First-principles data

Calculations on MgMnP2O7 (C2, #5) with r²SCAN+U yield a phonon mean free path at 50% cumulative lattice thermal conductivity at 300 K (BTE, r2SCAN+U) of 2.9 nm and a relative weight of four-phonon processes in the scattering of heat-conducting phonons at 300 K (r2SCAN+U Boltzmann transport) of 24.3 %. Calculations on Ni3O4 (Cmmm, #65) with r²SCAN+U yield a phonon mean free path at 50% cumulative lattice thermal conductivity at 300 K (BTE, r2SCAN+U) of 59.2 nm and a four-phonon contribution to the total scattering of heat-carrying phonons at 300 K (r2SCAN+U) of 3.48 %. Calculations on Cu2Nb2O7 (P-1, #2) with r²SCAN+U yield a phonon mean free path at 50% cumulative lattice thermal conductivity at 300 K (BTE, r2SCAN+U) of 6.5 nm, a relative weight of four-phonon processes in the scattering of heat-conducting phonons at 300 K (r2SCAN+U Boltzmann transport) of 20.2 % and a ratio of polycrystalline (50 nm grains) to single-crystal lattice thermal conductivity at 300 K in r2SCAN+U of 82.9 %. With r²SCAN+U, we obtain for BaCu2O3 (Cmmm, #65) a phonon mean free path at 50% cumulative lattice thermal conductivity at 300 K (BTE, r2SCAN+U) of 20.5 nm and a relative weight of four-phonon processes in the scattering of heat-conducting phonons at 300 K (r2SCAN+U Boltzmann transport) of 7.3 %. With r²SCAN+U, we obtain for MnO2 (I4/m, #87) a phonon mean free path at 50% cumulative lattice thermal conductivity at 300 K (BTE, r2SCAN+U) of 143.0 nm and a relative weight of four-phonon processes in the scattering of heat-conducting phonons at 300 K (r2SCAN+U Boltzmann transport) of 2.5 %.